[r²SCAN+rVV10] chalcopyrite LiInTe2 (I-42d): isochoric heat capacity (50 K) = 42.4 J/(mol K), isochoric heat capacity (100 K) = 66.8 J/(mol K), isochoric heat capacity (200 K) = 87.2 J/(mol K), isochoric heat capacity (298 K) = 93.6 J/(mol K), isochoric heat capacity (600 K) = 98.0 J/(mol K), isochoric heat capacity (1000 K) = 99.2 J/(mol K)
[r2SCAN] hcp Lu: isochoric heat capacity (50 K) = 15.4 J/(mol K), isochoric heat capacity (100 K) = 21.9 J/(mol K), isochoric heat capacity (200 K) = 24.1 J/(mol K), isochoric heat capacity (298 K) = 24.6 J/(mol K), isochoric heat capacity (600 K) = 24.9 J/(mol K), isochoric heat capacity (1000 K) = 24.9 J/(mol K); vs experiment: heat capacity = 27.1 J/(mol K) (hexagonal, 298 K)
[r2SCAN] monoclinic Y2IrO6 (P2_1/c): isochoric heat capacity (50 K) = 29.7 J/(mol K), isochoric heat capacity (100 K) = 73.8 J/(mol K), isochoric heat capacity (200 K) = 137.7 J/(mol K), isochoric heat capacity (298 K) = 172.8 J/(mol K), isochoric heat capacity (600 K) = 208.8 J/(mol K), isochoric heat capacity (1000 K) = 218.7 J/(mol K)
[r2SCAN] CdGe2O5 (P-1): isochoric heat capacity (50 K) = 23.2 J/(mol K), isochoric heat capacity (100 K) = 60.8 J/(mol K), isochoric heat capacity (200 K) = 115.2 J/(mol K), isochoric heat capacity (298 K) = 146.4 J/(mol K), isochoric heat capacity (600 K) = 181.6 J/(mol K), isochoric heat capacity (1000 K) = 192.8 J/(mol K)
[r²SCAN+rVV10] rhombohedral Bi3InS6 (R3m): isochoric heat capacity (50 K) = 91 J/(mol K), isochoric heat capacity (100 K) = 165 J/(mol K), isochoric heat capacity (200 K) = 220 J/(mol K), isochoric heat capacity (298 K) = 235 J/(mol K), isochoric heat capacity (600 K) = 246 J/(mol K), isochoric heat capacity (1000 K) = 248 J/(mol K)
[r2SCAN] orthorhombic Li3NbO4 (Pmn2_1): isochoric heat capacity (50 K) = 15.2 J/(mol K), isochoric heat capacity (100 K) = 46.4 J/(mol K), isochoric heat capacity (200 K) = 108.8 J/(mol K), isochoric heat capacity (298 K) = 144.0 J/(mol K), isochoric heat capacity (600 K) = 181.6 J/(mol K), isochoric heat capacity (1000 K) = 192.8 J/(mol K)
[r²SCAN+rVV10] rhombohedral Bi2TeS2 (R3m): isochoric heat capacity (50 K) = 58.5 J/(mol K), isochoric heat capacity (100 K) = 95.0 J/(mol K), isochoric heat capacity (200 K) = 115.5 J/(mol K), isochoric heat capacity (298 K) = 120.5 J/(mol K), isochoric heat capacity (600 K) = 123.5 J/(mol K), isochoric heat capacity (1000 K) = 124.5 J/(mol K)
[r²SCAN+rVV10] hexagonal SrIn2P2 (P6_3/mmc): isochoric heat capacity (50 K) = 40.5 J/(mol K), isochoric heat capacity (100 K) = 77.5 J/(mol K), isochoric heat capacity (200 K) = 107.5 J/(mol K), isochoric heat capacity (298 K) = 116.0 J/(mol K), isochoric heat capacity (600 K) = 122.5 J/(mol K), isochoric heat capacity (1000 K) = 124.0 J/(mol K)
[r2SCAN] orthorhombic GdScO3 (Pnma): isochoric heat capacity (50 K) = 16.0 J/(mol K), isochoric heat capacity (100 K) = 40.5 J/(mol K), isochoric heat capacity (200 K) = 80.0 J/(mol K), isochoric heat capacity (298 K) = 99.5 J/(mol K), isochoric heat capacity (600 K) = 117.5 J/(mol K), isochoric heat capacity (1000 K) = 122.0 J/(mol K)
[r²SCAN+rVV10] K2LiInAs2 (Cmce): isochoric heat capacity (50 K) = 54.0 J/(mol K), isochoric heat capacity (100 K) = 103.2 J/(mol K), isochoric heat capacity (200 K) = 133.8 J/(mol K), isochoric heat capacity (298 K) = 142.2 J/(mol K), isochoric heat capacity (600 K) = 147.6 J/(mol K), isochoric heat capacity (1000 K) = 148.8 J/(mol K)
[r²SCAN+U] Mn(AsF6)2 (I-42d): isochoric heat capacity (50 K) = 72 J/(mol K), isochoric heat capacity (100 K) = 136 J/(mol K), isochoric heat capacity (200 K) = 236 J/(mol K), isochoric heat capacity (298 K) = 290 J/(mol K), isochoric heat capacity (600 K) = 348 J/(mol K), isochoric heat capacity (1000 K) = 364 J/(mol K)
[r2SCAN] rhombohedral La2SF4 (R-3m): isochoric heat capacity (50 K) = 35.7 J/(mol K), isochoric heat capacity (100 K) = 87.5 J/(mol K), isochoric heat capacity (200 K) = 139.3 J/(mol K), isochoric heat capacity (298 K) = 156.8 J/(mol K), isochoric heat capacity (600 K) = 170.1 J/(mol K), isochoric heat capacity (1000 K) = 172.9 J/(mol K)
[r2SCAN] cubic CuF3 (Im-3): isochoric heat capacity (50 K) = 10.8 J/(mol K), isochoric heat capacity (100 K) = 35.6 J/(mol K), isochoric heat capacity (200 K) = 67.2 J/(mol K), isochoric heat capacity (298 K) = 81.6 J/(mol K), isochoric heat capacity (600 K) = 94.4 J/(mol K), isochoric heat capacity (1000 K) = 97.6 J/(mol K)
[r²SCAN+rVV10] tetragonal VTe (P4/nmm): isochoric heat capacity (50 K) = 16.4 J/(mol K), isochoric heat capacity (100 K) = 31.0 J/(mol K), isochoric heat capacity (200 K) = 43.0 J/(mol K), isochoric heat capacity (298 K) = 46.6 J/(mol K), isochoric heat capacity (600 K) = 49.0 J/(mol K), isochoric heat capacity (1000 K) = 49.6 J/(mol K)
[r²SCAN+U] orthorhombic Ba4NiSbO8 (Cmmm): isochoric heat capacity (50 K) = 64 J/(mol K), isochoric heat capacity (100 K) = 151 J/(mol K), isochoric heat capacity (200 K) = 252 J/(mol K), isochoric heat capacity (298 K) = 295 J/(mol K), isochoric heat capacity (600 K) = 333 J/(mol K), isochoric heat capacity (1000 K) = 343 J/(mol K)
[r²SCAN+rVV10] orthorhombic NH4Al(CO3)(OH)2 (Pnma): isochoric heat capacity (50 K) = 17 J/(mol K), isochoric heat capacity (100 K) = 52 J/(mol K), isochoric heat capacity (200 K) = 113 J/(mol K), isochoric heat capacity (298 K) = 157 J/(mol K), isochoric heat capacity (600 K) = 231 J/(mol K), isochoric heat capacity (1000 K) = 277 J/(mol K)
[r2SCAN] orthorhombic ZrCr2 (Cmcm): isochoric heat capacity (50 K) = 17.1 J/(mol K), isochoric heat capacity (100 K) = 45.9 J/(mol K), isochoric heat capacity (200 K) = 65.4 J/(mol K), isochoric heat capacity (298 K) = 70.2 J/(mol K), isochoric heat capacity (600 K) = 73.8 J/(mol K), isochoric heat capacity (1000 K) = 74.4 J/(mol K)
[r2SCAN] VFeP (Pnma): isochoric heat capacity (50 K) = 5.4 J/(mol K), isochoric heat capacity (100 K) = 24.6 J/(mol K), isochoric heat capacity (200 K) = 51.6 J/(mol K), isochoric heat capacity (298 K) = 62.4 J/(mol K), isochoric heat capacity (600 K) = 71.4 J/(mol K), isochoric heat capacity (1000 K) = 73.5 J/(mol K)
[r²SCAN+rVV10] LaInS3 (P21/m): isochoric heat capacity (50 K) = 38.5 J/(mol K), isochoric heat capacity (100 K) = 76.5 J/(mol K), isochoric heat capacity (200 K) = 106.5 J/(mol K), isochoric heat capacity (298 K) = 116.0 J/(mol K), isochoric heat capacity (600 K) = 122.5 J/(mol K), isochoric heat capacity (1000 K) = 124.0 J/(mol K)
[r2SCAN] tetragonal BaPd2O3 (I4_1/amd): isochoric heat capacity (50 K) = 34.8 J/(mol K), isochoric heat capacity (100 K) = 66.0 J/(mol K), isochoric heat capacity (200 K) = 102.0 J/(mol K), isochoric heat capacity (298 K) = 121.2 J/(mol K), isochoric heat capacity (600 K) = 141.0 J/(mol K), isochoric heat capacity (1000 K) = 146.4 J/(mol K)
[r²SCAN+rVV10] orthorhombic ordered MgTe0.75S0.25 (Pmn2_1): isochoric heat capacity (50 K) = 16.0 J/(mol K), isochoric heat capacity (100 K) = 29.6 J/(mol K), isochoric heat capacity (200 K) = 42.2 J/(mol K), isochoric heat capacity (298 K) = 46.0 J/(mol K), isochoric heat capacity (600 K) = 48.8 J/(mol K), isochoric heat capacity (1000 K) = 49.6 J/(mol K)
[r²SCAN+U] V2MoF8 (C2/m): isochoric heat capacity (50 K) = 36 J/(mol K), isochoric heat capacity (100 K) = 104 J/(mol K), isochoric heat capacity (200 K) = 192 J/(mol K), isochoric heat capacity (298 K) = 230 J/(mol K), isochoric heat capacity (600 K) = 262 J/(mol K), isochoric heat capacity (1000 K) = 270 J/(mol K)
[r2SCAN] Sc11Ru4 (Fm-3m): isochoric heat capacity (50 K) = 106 J/(mol K), isochoric heat capacity (100 K) = 236 J/(mol K), isochoric heat capacity (200 K) = 327 J/(mol K), isochoric heat capacity (298 K) = 351 J/(mol K), isochoric heat capacity (600 K) = 369 J/(mol K), isochoric heat capacity (1000 K) = 372 J/(mol K)
[r2SCAN] cubic YbPdH3 (Pm-3m): isochoric heat capacity (50 K) = 27.5 J/(mol K), isochoric heat capacity (100 K) = 43.0 J/(mol K), isochoric heat capacity (200 K) = 60.5 J/(mol K), isochoric heat capacity (298 K) = 76.5 J/(mol K), isochoric heat capacity (600 K) = 104.5 J/(mol K), isochoric heat capacity (1000 K) = 116.0 J/(mol K)
[r2SCAN] tetragonal Sr3AlHO4 (I4/mcm): isochoric heat capacity (50 K) = 36.9 J/(mol K), isochoric heat capacity (100 K) = 88.2 J/(mol K), isochoric heat capacity (200 K) = 140.4 J/(mol K), isochoric heat capacity (298 K) = 169.2 J/(mol K), isochoric heat capacity (600 K) = 205.2 J/(mol K), isochoric heat capacity (1000 K) = 216.9 J/(mol K)
[r2SCAN] PtN2 (Pa-3): isochoric heat capacity (50 K) = 3.9 J/(mol K), isochoric heat capacity (100 K) = 14.1 J/(mol K), isochoric heat capacity (200 K) = 30.3 J/(mol K), isochoric heat capacity (298 K) = 43.8 J/(mol K), isochoric heat capacity (600 K) = 63.6 J/(mol K), isochoric heat capacity (1000 K) = 70.5 J/(mol K)
[r2SCAN] tetragonal Sr2TiO3F2 (P4/nmm): isochoric heat capacity (50 K) = 32.0 J/(mol K), isochoric heat capacity (100 K) = 81.6 J/(mol K), isochoric heat capacity (200 K) = 139.2 J/(mol K), isochoric heat capacity (298 K) = 164.8 J/(mol K), isochoric heat capacity (600 K) = 188.8 J/(mol K), isochoric heat capacity (1000 K) = 195.2 J/(mol K)
[r²SCAN+rVV10] 3R-MoSeS: isochoric heat capacity (50 K) = 10.5 J/(mol K), isochoric heat capacity (100 K) = 31.5 J/(mol K), isochoric heat capacity (200 K) = 56.7 J/(mol K), isochoric heat capacity (298 K) = 65.4 J/(mol K), isochoric heat capacity (600 K) = 72.3 J/(mol K), isochoric heat capacity (1000 K) = 73.8 J/(mol K)
[r²SCAN+rVV10] monoclinic C6H8N2 (P2_1/c): isochoric heat capacity (50 K) = 32 J/(mol K), isochoric heat capacity (100 K) = 61 J/(mol K), isochoric heat capacity (200 K) = 101 J/(mol K), isochoric heat capacity (298 K) = 138 J/(mol K), isochoric heat capacity (600 K) = 232 J/(mol K), isochoric heat capacity (1000 K) = 301 J/(mol K)
[r2SCAN] tetragonal Na2SrP4O12 (P4/nbm): isochoric heat capacity (50 K) = 51 J/(mol K), isochoric heat capacity (100 K) = 135 J/(mol K), isochoric heat capacity (200 K) = 247 J/(mol K), isochoric heat capacity (298 K) = 312 J/(mol K), isochoric heat capacity (600 K) = 407 J/(mol K), isochoric heat capacity (1000 K) = 446 J/(mol K)
[r2SCAN] Pt2Mo-type VNi2 (Immm): isochoric heat capacity (50 K) = 9.9 J/(mol K), isochoric heat capacity (100 K) = 36.9 J/(mol K), isochoric heat capacity (200 K) = 61.2 J/(mol K), isochoric heat capacity (298 K) = 68.1 J/(mol K), isochoric heat capacity (600 K) = 73.2 J/(mol K), isochoric heat capacity (1000 K) = 74.1 J/(mol K)
[r²SCAN+U+rVV10] Bi3Mn4O12(NO3) (P312): isochoric heat capacity (50 K) = 87 J/(mol K), isochoric heat capacity (100 K) = 179 J/(mol K), isochoric heat capacity (200 K) = 322 J/(mol K), isochoric heat capacity (298 K) = 412 J/(mol K), isochoric heat capacity (600 K) = 518 J/(mol K), isochoric heat capacity (1000 K) = 550 J/(mol K)